Simulation summary

compound & symmetry & system & functional & remark & result & experiment \\
\hline
RhIr2Cu & P4mm & - & r²SCAN & - & avg. Bader charge (Rh) -0.07 e; avg. Bader charge (Ir) -0.07 e; avg. Bader charge (Cu) 0.22 e & - \\
beta-silicon nitride & - & nearest-neighbor O(N)–C(Si) pair & r²SCAN & - & metastable (−4/−5) CTL above the VBM 4.76 eV; metastable (−5/−6) CTL above the VBM 4.50 eV & - \\
Cd2InGaGe2N6 & P1 & - & r²SCAN & - & ε_elec from r2SCAN 6.31 & - \\
CaLaAgTe3 & P21/m & - & r²SCAN+rVV10 & - & zz component of the Ag electric-field-gradient tensor in its principal axis system 1.69 ×10²¹ V/m²; ηQ(Ag) 0.53; zz component of the Ca electric-field-gradient tensor in its principal axis system -1.39 ×10²¹ V/m²; ηQ(Ca) 0.32; Ca NQCC (absolute value) 1.37 MHz; highest nuclear quadrupole resonance frequency of calcium 0.290 MHz & - \\
dichromium nitride & P63/mmc & - & r²SCAN & - & theoretical density 7.110 g/cm^3; average nearest-neighbor distance ⟨dNN⟩ 1.980 angstrom; unit-cell parameter a 2.627 angstrom; unit cell dimension c 9.223 angstrom; average of the 3 shortest interatomic distances from the Cr site 1.980 angstrom & Cr2N (hexagonal, P-31m): density 6.51 g/cm³ (theoretical density) \\
Hf2RuZn & P4/mmm & neutral Zn-on-Ru antisite, 32-atom cell, from the pure elements & r²SCAN+SOC & - & E_f 1.23 eV & - \\
C18H12CrF6 & P-1 & - & r²SCAN+rVV10 & - & effective hole mass along a direction 5 degrees from the crystallographic b axis 11 m₀; mh* (15° from a*) 43 m₀ & - \\
CdIn5Ga4 & P4/mmm & - & r²SCAN & - & avg. Bader charge (Cd) 0.00 e; avg. Bader charge (In) 0.09 e; avg. Bader charge (Ga) -0.11 e & - \\
(010)-oriented cesium ozonide surface & P21/c & 9.0 Å film & r²SCAN & doubtful: the cell's symmetry or starting geometry may have kept it from a lower structure & E_vac − EF 4.01 eV & - \\
Zn2SiGeP4 & Pm & 1 + 1 superlattice & LDA & - & electronic DOS in a window of about ±0.4 eV centered on the Fermi energy 0.153 states/eV per atom & - \\
EuMg2Sb2 & P-3m1 & - & r²SCAN+rVV10 & - & average Bader volume of Eu 22.5 Å³; average Bader volume of Mg 7.6 Å³; average Bader volume of Sb 53.9 Å³ & - \\
(100)-oriented ZrAu3 surface & Pmmn & 9.6 Å film & r²SCAN & - & surface formation energy 1.36 J m-2 & - \\
RbLi2As & Fm-3m & - & AM05 & - & static dielectric constant 26.1 & - \\
Ba2PdZnAl6 & R-3m & - & r²SCAN & - & enthalpy of formation -0.38 eV/atom & - \\
Ca3SF3 & R-3 & - & r²SCAN & - & S NQCC (absolute value) 1.41 MHz; highest nuclear quadrupole resonance frequency of sulfur 0.705 MHz; zz component of the F electric-field-gradient tensor in its principal axis system -0.96 ×10²¹ V/m²; ηQ(F) 0.43 & - \\
Y5HfZn6 & Immm & - & r²SCAN & - & bulk modulus B 73 GPa & - \\
ThRhSiH & P4/nmm & - & r²SCAN & - & Th 6d PDOS at EF (states/eV/Th atom) 0.53; Th 5f PDOS at EF (states/eV/Th atom) 0.18; Rh 4d PDOS at EF (states/eV/Rh atom) 0.52; Si 3p PDOS at EF (states/eV/Si atom) 0.20; H 1s PDOS at EF (states/eV/H atom) 0.011 & - \\
Cs2PbHgO4 & C2 & - & r²SCAN shifted to the HSE06 gap & - & n (λ = 589 nm, E at 6° to a) 2.03; real part of the refractive index for E ∥ b at 589 nm 2.06; refractive index (589 nm, nearly ⊥ ab plane) 2.26 & - \\
TlSn3Te4 & Cmmm & - & r²SCAN+rVV10 & - & theoretical density 7.01 g/cm^3; energy above the convex hull of competing phases 15 meV/atom; cohesion energy 3.13 eV/atom; DOS at the Fermi level 0.42 per eV per atom & - \\
Tl2PbZn2S4 & C2/m & - & PBEsol & - & conduction-band effective mass 0.29 m₀ & - \\
Ca2Ir5InSi2 & P4/mbm & - & r²SCAN & - & DOS(EF) 0.29 per eV per atom & - \\
HZO & Pc & nearest-neighbor La(Zr)–Al(Zr) pair, an ordered alloy & HSE06 & the host may rearrange around Al_Zr–La_Zr(0) & (0/−2) CTL above the VBM 1.59 eV; (0/−2) CTL below the CBM 4.00 eV & - \\
Ba2N2Cl & C2/c & - & HSE06 & - & cell volume per atom 23.7 A^3/atom & - \\
Ag12Au6Al & R-3 & - & r²SCAN & - & DOS(EF) 0.31 per eV per atom & - \\
Cu7Si & Fm-3m & - & r²SCAN & - & √⟨u²⟩ per Cartesian component for Cu at 298 K 0.082 angstrom; √⟨u²⟩ per Cartesian component for Si at 298 K 0.083 angstrom & - \\
RhPdPt & P3m1 & - & r²SCAN & - & minimum rhodium–palladium bond distance d_min 2.72 angstrom; minimum rhodium–platinum bond distance d_min 2.74 angstrom & - \\
Nb2V2PdIn & Cmmm & 1 + 1 superlattice & PET-OMAD-S (machine-learned potential) & - & bulk modulus B 158 GPa & - \\
RbCuBeSe2 & Cmme & - & HSE06 & - & theoretical band gap 2.85 eV & - \\
CaAu2Si2 & I4/mmm & - & r²SCAN & - & T_vis (daylight, 10 nm thick film) 35 %; localized surface plasmon resonance quality factor −ε1/ε2 at 633 nm 0.00; 633 nm reflectivity 41 %; reflectance difference between polarizations at 633 nm 19 points & - \\
Sn2InSbTe5 & P21 & - & rVV10 & doubtful & hole eff. mass (directional harmonic avg.) 0.346 m₀ & - \\
ZrTi4In3 & P4/mmm & - & r²SCAN & - & avg. Bader charge (Zr) 0.53 e; avg. Bader charge (Ti) 0.67 e; avg. Bader charge (In) -1.07 e & - \\
chalcanthite (CuSO4·5H2O) & - & - & r²SCAN+U+rVV10 & - & asymptotic Curie temperature -0.62 K & Curie-Weiss temperature -0.7 K (Curie-Weiss fit to paramagnetic susceptibility) \\